First-principles data

Calculations on Rh3Ho2Ge5 (#72) with r2SCAN yield an energy above hull of 4 meV/atom, a states at Fermi level of 0.44 per eV per atom, an unenhanced Sommerfeld coefficient of 10.4 mJ/(mol K²) and a density of 9.48 g/cm³.
With r2SCAN, we obtain for Pt2MgY (#123) an energy above hull of 62 meV/atom, a cohesive energy of 5.37 eV/atom, a states at Fermi level of 0.32 per eV per atom, an unenhanced Sommerfeld coefficient of 3.04 mJ/(mol K²), a density of 11.3 g/cm³ and a formation energy with spin-orbit coupling of -1.026 eV/atom.
With r2SCAN+rVV10, we obtain for GeSiSe3 (#162) an energy above hull of 86 meV/atom, a cohesive energy of 3.71 eV/atom, a states at Fermi level of 0.45 per eV per atom, an unenhanced Sommerfeld coefficient of 5.30 mJ/(mol K²) and a density of 4.80 g/cm³.
With r2SCAN, we obtain for V4RuS8 (#194) an energy above hull of 82 meV/atom, a cohesive energy of 4.77 eV/atom, a states at Fermi level of 0.24 per eV per atom, an unenhanced Sommerfeld coefficient of 7.3 mJ/(mol K²) and a density of 4.51 g/cm³.
Calculations on Y2Ir2O7 (Fd-3m) with r2SCAN yield an energy above hull of 0.0 meV/atom, a cohesive energy of 6.16 eV/atom, a states at Fermi level of 0.25 per eV per atom, an unenhanced Sommerfeld coefficient of 6.4 mJ/(mol K²), a density of 8.53 g/cm³ and a formation energy with spin-orbit coupling of -2.324 eV/atom.
Calculations on Bi2In3Ag (#63) with r2SCAN+rVV10 yield an energy above hull of 132 meV/atom, a cohesive energy of 2.61 eV/atom, a states at Fermi level of 0.36 per eV per atom, an unenhanced Sommerfeld coefficient of 5.04 mJ/(mol K²), a density of 8.89 g/cm³ and a formation energy with spin-orbit coupling of 0.092 eV/atom.
With r2SCAN, we obtain for PdTa2 (#129) an energy above hull of 0.0 meV/atom, a cohesive energy of 6.94 eV/atom, a states at Fermi level of 0.80 per eV per atom, an unenhanced Sommerfeld coefficient of 5.67 mJ/(mol K²), a density of 15.33 g/cm³ and a formation energy with spin-orbit coupling of -0.269 eV/atom.
With r2SCAN+U, we obtain for Pt3NiK2O6 (#166) an energy above hull of 54 meV/atom, a states at Fermi level of 0.18 per eV per atom, an unenhanced Sommerfeld coefficient of 4.9 mJ/(mol K²), a density of 6.88 g/cm³ and a formation energy with spin-orbit coupling of -1.089 eV/atom.
Calculations on Y2RhAuGa4 (Amm2) with r2SCAN yield an energy above hull of 44 meV/atom, a cohesive energy of 4.36 eV/atom, a states at Fermi level of 0.37 per eV per atom, an unenhanced Sommerfeld coefficient of 6.96 mJ/(mol K²), a density of 8.48 g/cm³ and a formation energy with spin-orbit coupling of -0.815 eV/atom.
With r2SCAN, we obtain for FeWTi2 (#123) an energy above hull of 121 meV/atom, a cohesive energy of 5.52 eV/atom, a states at Fermi level of 1.05 per eV per atom, an unenhanced Sommerfeld coefficient of 9.92 mJ/(mol K²), a density of 9.42 g/cm³ and a formation energy with spin-orbit coupling of -0.016 eV/atom.
Calculations on Y8C3NSe3 (#166) with r2SCAN yield an energy above hull of 31 meV/atom, a cohesive energy of 5.90 eV/atom, a states at Fermi level of 0.25 per eV per atom, an unenhanced Sommerfeld coefficient of 8.7 mJ/(mol K²) and a density of 5.34 g/cm³.
Calculations on Ga2SrGe2 (#164) with r2SCAN yield an energy above hull of 36 meV/atom, a cohesive energy of 3.44 eV/atom, a states at Fermi level of 0.14 per eV per atom, an unenhanced Sommerfeld coefficient of 1.70 mJ/(mol K²) and a density of 5.33 g/cm³.
With r2SCAN, we obtain for InNi8Sc3 (#160) an energy above hull of 0.0 meV/atom, a cohesive energy of 4.75 eV/atom, a states at Fermi level of 0.81 per eV per atom, an unenhanced Sommerfeld coefficient of 22.8 mJ/(mol K²) and a density of 7.45 g/cm³.
Calculations on AgMnY2 (#123) with r2SCAN yield an energy above hull of 41 meV/atom, a cohesive energy of 3.74 eV/atom, a states at Fermi level of 0.79 per eV per atom, an unenhanced Sommerfeld coefficient of 7.44 mJ/(mol K²) and a density of 5.94 g/cm³.
With r2SCAN, we obtain for Ti4MnPd3 (P4/mmm) an energy above hull of 13 meV/atom, a cohesive energy of 4.75 eV/atom, a states at Fermi level of 0.73 per eV per atom, an unenhanced Sommerfeld coefficient of 13.84 mJ/(mol K²) and a density of 7.86 g/cm³.
Calculations on SnZn12 (#139) with r2SCAN yield an energy above hull of 79 meV/atom, a cohesive energy of 1.53 eV/atom, a states at Fermi level of 0.27 per eV per atom, an unenhanced Sommerfeld coefficient of 8.2 mJ/(mol K²), a density of 7.38 g/cm³ and a formation energy with spin-orbit coupling of 0.080 eV/atom.
With r2SCAN, we obtain for Y2Pd6Ge (P-3m1) an energy above hull of 35 meV/atom, a cohesive energy of 4.91 eV/atom, a states at Fermi level of 0.40 per eV per atom, an unenhanced Sommerfeld coefficient of 8.55 mJ/(mol K²) and a density of 9.23 g/cm³.
With r2SCAN, we obtain for Ga2Co4La2Ca (#12) an energy above hull of 115 meV/atom, a cohesive energy of 4.05 eV/atom, a states at Fermi level of 0.44 per eV per atom, an unenhanced Sommerfeld coefficient of 9.27 mJ/(mol K²) and a density of 6.42 g/cm³.
With r2SCAN, we obtain for PdFeP6 (#12) an energy above hull of 24 meV/atom, a cohesive energy of 4.02 eV/atom, a states at Fermi level of 0.04 per eV per atom, an unenhanced Sommerfeld coefficient of 0.88 mJ/(mol K²) and a density of 4.68 g/cm³.
Calculations on ZnAuSr2N (#11) with r2SCAN yield an energy above hull of 65 meV/atom, a cohesive energy of 3.30 eV/atom, a states at Fermi level of 0.36 per eV per atom, an unenhanced Sommerfeld coefficient of 4.20 mJ/(mol K²), a density of 6.42 g/cm³ and a formation energy with spin-orbit coupling of -0.650 eV/atom.
With r2SCAN, we obtain for Co4Zr4Ge7 (#139) an energy above hull of 0.0 meV/atom, a cohesive energy of 5.15 eV/atom, a states at Fermi level of 0.44 per eV per atom, an unenhanced Sommerfeld coefficient of 15.5 mJ/(mol K²) and a density of 8.11 g/cm³.
Calculations on Tl3Er5 (#140) with r2SCAN (remark: 4f levels left out) yield an energy above hull of 27 meV/atom, a states at Fermi level of 0.43 per eV per atom, an unenhanced Sommerfeld coefficient of 8.16 mJ/(mol K²), a density of 10.83 g/cm³ and a formation energy with spin-orbit coupling of -0.453 eV/atom.
With r2SCAN+U, we obtain for PtFe2Ba3O9 (#164) an energy above hull of 21 meV/atom, a states at Fermi level of 0.27 per eV per atom, an unenhanced Sommerfeld coefficient of 9.6 mJ/(mol K²), a density of 7.26 g/cm³ and a formation energy with spin-orbit coupling of -2.072 eV/atom.
Calculations on Pb2YbP2 (#166) with r2SCAN+rVV10 yield an energy above hull of 0.0 meV/atom, a cohesive energy of 3.76 eV/atom, a states at Fermi level of 0.14 per eV per atom, an unenhanced Sommerfeld coefficient of 1.70 mJ/(mol K²), a density of 8.20 g/cm³ and a formation energy with spin-orbit coupling of -0.605 eV/atom.